At the vdW-DF-cx level, MgAg$_6$ in I4/mmm, #139 shows a unit cell volume of 241.5 Å³ and a number of atoms in the cell of 14.